formula  space group  method  remark  total magnetic moment [μB per formula unit]
CsCl-type PdSc  -  r²SCAN+rVV10  -  0.00
Ba2N3  P-1  r²SCAN+rVV10  the magnetic order is undecided  0.48
NiNd2O4  I4/mmm  LAK  other calculations of this phase find no net moment  6.00
MnCuO3  R-3  PBE+U  another spin order may be lower  2.0
Rh4HoSi2  Pnma  r2SCAN  4f moments left out  0.00
GaZnLi  P63/mmc  r2SCAN  -  0.00
MgEu4Se2Te3  R3m  PBEsol+U  another spin order may be lower  28.0
FeLuNO  P4/mmm  r2SCAN  another spin order may be lower  4.0
PtMn2Cr  Fm-3m  LDA (VWN)  doubtful; another spin order may be lower  5.01
NaCl-type gallium telluride  -  r2SCAN  -  0.00
NiFeMn2  P4/mmm  PBE  -  7.45
bismuth metasilicate  Cmcm  r2SCAN  -  0.00
VTa2NbSe8  P-1  r2SCAN  not the ground state  3.13
Ta3Se  P4/nmm  r²SCAN+rVV10  -  0.00
Co3TaSi2  P6/mmm  r2SCAN  the magnetic order is undecided  0.00
La2Er2In2O  I4/mmm  HSEsol  another spin order may be lower  5.95
Bi7O5F11  C2  r2SCAN  -  0.00
FeCr4  C2/m  PBEsol  other calculations of this phase find no net moment  1.74
Dy4Mg7Ge6  C2/m  r2SCAN  4f moments left out  0.00
V2WFe4Ga  Pmmm  PBEsol  another spin order may be lower  2.30
InCsBr2  Amm2  r²SCAN+rVV10  -  0.00
Ni2Cu3Rh3  Amm2  PBEsol  doubtful; another spin order may be lower  1.14
Mn16Ge3SbTe8  Cm  r2SCAN  -  0.00
Y4AsS3  I4/mmm  r2SCAN  -  0.00